{"compound": "tetragonal Ti₄RuFe₃", "space_group": "P4/mmm, #123", "method": "r2SCAN", "volume of the unit cell (8 atoms) [Å³]": 105.4, "volume per atom [Å³]": 13.18}
{"compound": "monoclinic NbMo₃W₂CN₅", "space_group": "Pm, #6", "method": "HSE06", "volume of the unit cell (12 atoms) [Å³]": 121.1, "volume per atom [Å³]": 10.09}
{"compound": "hexagonal CsS", "space_group": "P-6m2, #187", "method": "PET-OMAD-S (machine-learned potential)", "volume of the unit cell [Å³]": 148.1, "number of atoms in the cell": 4}
{"compound": "CeTiGe2", "space_group": "Pbcm", "method": "r2SCAN", "volume of the unit cell [Å³]": 336.5, "number of atoms in the cell": 16}
{"compound": "orthorhombic IrO₂", "space_group": "Pbcn, #60", "method": "r2SCAN", "volume of the unit cell (Z = 4) [Å³]": 126.0}
{"compound": "tetragonal TaSbO₅", "space_group": "P4/nmm, #129", "method": "PBEsol", "volume of the unit cell [Å³]": 195.6, "number of formula units Z": 2}
{"compound": "AlNbO4", "space_group": "P-4m2", "method": "LDA", "volume of the unit cell [Å³]": 56.97, "number of formula units Z": 1}
{"compound": "triclinic V₂WSiGe₅", "space_group": "P1, #1", "method": "PBEsol", "volume of the unit cell [Å³]": 127.7, "number of formula units Z": 1}
{"compound": "monoclinic ordered MnSi₀.₅Ge₀.₅", "space_group": "P2₁, #4", "method": "PET-OMat-S (machine-learned potential)", "volume of the unit cell (8 atoms) [Å³]": 100.5}
{"compound": "HfMo2", "space_group": "Fd-3m", "method": "PBEsol", "volume of the unit cell [Å³]": 421.0, "number of atoms in the cell": 24}
{"compound": "La2Zn2Cu", "space_group": "C2/m", "method": "PET-OMat-S (machine-learned potential)", "volume of the unit cell (Z = 4) [Å³]": 472.3}
{"compound": "orthorhombic Mg₁₄MnCrO₁₆", "space_group": "Pmmm, #47", "method": "r2SCAN+U", "volume of the unit cell (32 atoms) [Å³]": 304.6}